{"compound": "SrAu2Ge2", "space_group": "P4/nmm", "method": "r²SCAN", "energy above the ground-state hull [meV atom⁻¹]": 0.0, "cohesive energy of the solid [eV/atom]": 3.79, "DOS at E_F [per eV per atom]": 0.35, "Sommerfeld constant without mass enhancement [mJ/(mol K²)]": 4.20, "mass density [g cm⁻³]": 9.68, "formation energy per atom including spin-orbit coupling [eV/atom]": -0.529, "measured": "SrAu2Ge2 (ThCr2Si2 type, I4/mmm): density 9.89 g/cm³ (X-ray density, X-ray diffraction)"}
{"compound": "AgInIrMg", "space_group": "F-43m, #216", "method": "r²SCAN", "energy above the ground-state hull [meV atom⁻¹]": 79, "cohesive energy of the solid [eV/atom]": 3.76, "DOS at E_F [per eV per atom]": 0.39, "Sommerfeld constant without mass enhancement [mJ/(mol K²)]": 3.72, "mass density [g cm⁻³]": 10.71, "formation energy per atom including spin-orbit coupling [eV/atom]": -0.216}
{"compound": "CoFeS8Ti4", "space_group": "P-1, #2", "method": "r²SCAN", "energy above the ground-state hull [meV atom⁻¹]": 11, "cohesive energy of the solid [eV/atom]": 5.03, "DOS at E_F [per eV per atom]": 0.40, "Sommerfeld constant without mass enhancement [mJ/(mol K²)]": 13.0, "mass density [g cm⁻³]": 4.01}
{"compound": "Mn2NiPtN", "space_group": "P4/mmm", "method": "r²SCAN", "energy above the ground-state hull [meV atom⁻¹]": 0.0, "cohesive energy of the solid [eV/atom]": 4.86, "DOS at E_F [per eV per atom]": 0.29, "Sommerfeld constant without mass enhancement [mJ/(mol K²)]": 3.45, "mass density [g cm⁻³]": 10.6, "formation energy per atom including spin-orbit coupling [eV/atom]": -0.534}
{"compound": "Mg3Zr", "space_group": "P4/mmm", "method": "r²SCAN", "energy above the ground-state hull [meV atom⁻¹]": 13, "cohesive energy of the solid [eV/atom]": 2.70, "DOS at E_F [per eV per atom]": 0.52, "Sommerfeld constant without mass enhancement [mJ/(mol K²)]": 4.92, "mass density [g cm⁻³]": 3.07}
{"compound": "Y4Pt3Zn", "space_group": "Pmm2", "method": "r²SCAN", "energy above the ground-state hull [meV atom⁻¹]": 0.0, "cohesive energy of the solid [eV/atom]": 5.49, "DOS at E_F [per eV per atom]": 0.57, "Sommerfeld constant without mass enhancement [mJ/(mol K²)]": 10.72, "mass density [g cm⁻³]": 9.32, "formation energy per atom including spin-orbit coupling [eV/atom]": -1.099}
{"compound": "AgAl8Y3", "space_group": "R3m, #160", "method": "r²SCAN", "energy above the ground-state hull [meV atom⁻¹]": 108, "cohesive energy of the solid [eV/atom]": 4.04, "DOS at E_F [per eV per atom]": 0.50, "Sommerfeld constant without mass enhancement [mJ/(mol K²)]": 14.2, "mass density [g cm⁻³]": 4.15}
{"compound": "AsBaCu2Sb", "space_group": "P4/nmm, #129", "method": "r²SCAN", "energy above the ground-state hull [meV atom⁻¹]": 10, "cohesive energy of the solid [eV/atom]": 3.62, "DOS at E_F [per eV per atom]": 0.38, "Sommerfeld constant without mass enhancement [mJ/(mol K²)]": 4.45, "mass density [g cm⁻³]": 7.01, "formation energy per atom including spin-orbit coupling [eV/atom]": -0.576}